Calculated properties

[r2SCAN+U] Ca4 F10 Mn1 in #166: mass-specific isochoric heat capacity at 298 K = 0.806 kJ/(kg K)